First-principles data

Calculations on Li2Mn3V2Cl12 (P312) with GGA-PBE yield a net spin moment of 0.5 Bohr magnetons per atom.